First-principles data

Calculations on Mn2F5 [C2/c] with r2SCAN+U+rVV10 yield a largest local moment of 4.16 Bohr magnetons, a μ_0M_s of 0.00 T and an E(lowest non-FM order) − E(FM) of -6 meV per magnetic atom.

With r2SCAN + spin-orbit coupling, we obtain for MnGa2TeO8 [Cmmm] a magnetocrystalline anisotropy energy per unit volume of 0.13 MJ/m³ and a magneto-crystalline anisotropy energy E_MCA of 0.10 meV per magnetic atom.